DFT results

Crystal; Space group; Method; Remark; Result
ScNi2; Fd-3m; r2SCAN meta-GGA; -; "hull distance 0.0 meV atom⁻¹; cohesive energy per atom 4.93 eV per atom; total density of states (TDOS) at EF 0.63 per eV per atom; unrenormalised electronic heat capacity coefficient 4.41 mJ/(mol K²); crystal density 6.71 g/cm^3"
hexagonal Cu₆ZnGa; P-6m2; r2SCAN meta-GGA; -; "hull distance 0.0 meV atom⁻¹; cohesive energy per atom 3.55 eV per atom; total density of states (TDOS) at EF 0.29 per eV per atom; unrenormalised electronic heat capacity coefficient 5.44 mJ/(mol K²); crystal density 8.93 g/cm^3"
monoclinic PdSn₄As₂; C2/m; r²SCAN+rVV10; -; "hull distance 70 meV atom⁻¹; cohesive energy per atom 3.63 eV per atom; total density of states (TDOS) at EF 0.24 per eV per atom; unrenormalised electronic heat capacity coefficient 3.99 mJ/(mol K²); crystal density 6.90 g/cm^3; E_form (SOC) -0.138 eV per atom"
monoclinic Ag₆ZnGa₂; C2/m; r2SCAN meta-GGA; -; "hull distance 48 meV atom⁻¹; cohesive energy per atom 2.69 eV per atom; total density of states (TDOS) at EF 0.24 per eV per atom; unrenormalised electronic heat capacity coefficient 5.13 mJ/(mol K²); crystal density 9.45 g/cm^3"
La2RhPt; Amm2; r2SCAN meta-GGA; -; "hull distance 7 meV atom⁻¹; cohesive energy per atom 5.78 eV per atom; total density of states (TDOS) at EF 0.51 per eV per atom; unrenormalised electronic heat capacity coefficient 4.76 mJ/(mol K²); crystal density 9.79 g/cm^3; E_form (SOC) -1.014 eV per atom"
Chevrel-phase EuMo₆Se₈; -; r2SCAN meta-GGA; -; "hull distance 0.0 meV atom⁻¹; cohesive energy per atom 4.60 eV per atom; total density of states (TDOS) at EF 0.64 per eV per atom; unrenormalised electronic heat capacity coefficient 22.8 mJ/(mol K²); crystal density 7.04 g/cm^3"
CaLaPd4; F-43m; r2SCAN meta-GGA; -; "hull distance 6 meV atom⁻¹; cohesive energy per atom 4.52 eV per atom; total density of states (TDOS) at EF 0.66 per eV per atom; unrenormalised electronic heat capacity coefficient 9.30 mJ/(mol K²); crystal density 8.61 g/cm^3"
SrCa2SnN; P4/mmm; r²SCAN+rVV10; -; "hull distance 27 meV atom⁻¹; cohesive energy per atom 3.84 eV per atom; total density of states (TDOS) at EF 0.60 per eV per atom; unrenormalised electronic heat capacity coefficient 7.10 mJ/(mol K²); crystal density 4.02 g/cm^3; E_form (SOC) -0.918 eV per atom"
tetragonal Co₂Pd₉Pt; P4/mmm; r2SCAN meta-GGA; -; "hull distance 31 meV atom⁻¹; cohesive energy per atom 4.35 eV per atom; total density of states (TDOS) at EF 0.99 per eV per atom; unrenormalised electronic heat capacity coefficient 28.0 mJ/(mol K²); crystal density 12.12 g/cm^3; E_form (SOC) -0.009 eV per atom"
tetragonal ordered Sr₀.₅Ca₂.₅Zn₂; P4/mmm; r2SCAN meta-GGA; -; "hull distance 30 meV atom⁻¹; cohesive energy per atom 1.98 eV per atom; total density of states (TDOS) at EF 0.75 per eV per atom; unrenormalised electronic heat capacity coefficient 8.80 mJ/(mol K²); crystal density 3.16 g/cm^3"
orthorhombic BaPt₂Ge; Pnma; r2SCAN meta-GGA; -; "hull distance 10 meV atom⁻¹; cohesive energy per atom 5.17 eV per atom; total density of states (TDOS) at EF 0.43 per eV per atom; unrenormalised electronic heat capacity coefficient 4.08 mJ/(mol K²); crystal density 10.86 g/cm^3; E_form (SOC) -0.807 eV per atom"
triclinic ZnP; P-1; r2SCAN meta-GGA; -; "hull distance 79 meV atom⁻¹; cohesive energy per atom 2.65 eV per atom; total density of states (TDOS) at EF 0.012 per eV per atom; unrenormalised electronic heat capacity coefficient 0.06 mJ/(mol K²); crystal density 4.39 g/cm^3"
rhombohedral MnIn₄SnS₈; R3m; r2SCAN meta-GGA; -; "hull distance 64 meV atom⁻¹; cohesive energy per atom 3.56 eV per atom; total density of states (TDOS) at EF 0.08 per eV per atom; unrenormalised electronic heat capacity coefficient 2.5 mJ/(mol K²); crystal density 4.58 g/cm^3; E_form (SOC) -0.722 eV per atom"
Sr4Rh2Zn3; C2/m; r2SCAN meta-GGA; -; "hull distance 36 meV atom⁻¹; cohesive energy per atom 2.82 eV per atom; total density of states (TDOS) at EF 0.56 per eV per atom; unrenormalised electronic heat capacity coefficient 11.97 mJ/(mol K²); crystal density 5.17 g/cm^3"
tetragonal BaMoFeP₂; I-4m2; r2SCAN meta-GGA; -; "hull distance 7 meV atom⁻¹; cohesive energy per atom 4.62 eV per atom; total density of states (TDOS) at EF 0.37 per eV per atom; unrenormalised electronic heat capacity coefficient 4.35 mJ/(mol K²); crystal density 5.81 g/cm^3"
tetragonal CaMgPd₅P₂; P4/mmm; r2SCAN meta-GGA; -; "hull distance 0.0 meV atom⁻¹; cohesive energy per atom 4.30 eV per atom; total density of states (TDOS) at EF 0.23 per eV per atom; unrenormalised electronic heat capacity coefficient 4.95 mJ/(mol K²); crystal density 7.71 g/cm^3"
PdUSe6; P-1; r²SCAN+rVV10; -; "hull distance 140 meV atom⁻¹; cohesive energy per atom 3.92 eV per atom; total density of states (TDOS) at EF 0.31 per eV per atom; unrenormalised electronic heat capacity coefficient 5.92 mJ/(mol K²); crystal density 6.88 g/cm^3; E_form (SOC) -0.597 eV per atom"
orthorhombic CaLa₃Zn₃; Cmmm; r2SCAN meta-GGA; -; "hull distance 63 meV atom⁻¹; cohesive energy per atom 2.84 eV per atom; total density of states (TDOS) at EF 0.74 per eV per atom; unrenormalised electronic heat capacity coefficient 12.18 mJ/(mol K²); crystal density 5.51 g/cm^3"
Mg3CuAg2; P4/mmm; r2SCAN meta-GGA; -; "hull distance 21 meV atom⁻¹; cohesive energy per atom 2.62 eV per atom; total density of states (TDOS) at EF 0.26 per eV per atom; unrenormalised electronic heat capacity coefficient 3.72 mJ/(mol K²); crystal density 5.70 g/cm^3"
orthorhombic La₂FeRuSi₄; Amm2; r2SCAN meta-GGA; -; "hull distance 18 meV atom⁻¹; cohesive energy per atom 5.40 eV per atom; total density of states (TDOS) at EF 0.32 per eV per atom; unrenormalised electronic heat capacity coefficient 6.00 mJ/(mol K²); crystal density 6.04 g/cm^3"
La3Mg2Sn4; C2/m; r2SCAN meta-GGA; -; "hull distance 27 meV atom⁻¹; cohesive energy per atom 3.87 eV per atom; total density of states (TDOS) at EF 0.42 per eV per atom; unrenormalised electronic heat capacity coefficient 8.91 mJ/(mol K²); crystal density 6.00 g/cm^3; E_form (SOC) -0.733 eV per atom"
tetragonal ZrZnSb₂; P4/mmm; r2SCAN meta-GGA; -; "hull distance 150 meV atom⁻¹; cohesive energy per atom 3.40 eV per atom; total density of states (TDOS) at EF 0.33 per eV per atom; unrenormalised electronic heat capacity coefficient 3.08 mJ/(mol K²); crystal density 7.59 g/cm^3; E_form (SOC) -0.333 eV per atom"
orthorhombic Ag₅Au₆Al; Cmmm; r2SCAN meta-GGA; -; "hull distance 23 meV atom⁻¹; cohesive energy per atom 3.32 eV per atom; total density of states (TDOS) at EF 0.28 per eV per atom; unrenormalised electronic heat capacity coefficient 7.8 mJ/(mol K²); crystal density 14.11 g/cm^3; E_form (SOC) -0.117 eV per atom"
tetragonal Tb₂Re₃Si₅; P4/mnc; r2SCAN meta-GGA; 4f levels left out; "hull distance 0.0 meV atom⁻¹; total density of states (TDOS) at EF 0.36 per eV per atom; unrenormalised electronic heat capacity coefficient 8.6 mJ/(mol K²); crystal density 10.19 g/cm^3; E_form (SOC) -0.624 eV per atom"